Simulation summary

compound; symmetry; functional; powder d [pm/V]; largest d with pump and harmonic polarised alike [pm/V]; Miller ratio [pm/V]
MgBeSi2As4; I-4; r2SCAN; 41.4; 56.6; 0.070